Calculated properties

With PBE+U, we obtain for Bi3Mn2FeO9 (C2/m, no. 12) (remark: another spin order may be lower) a total magnetic moment of 13.00 μB per formula unit.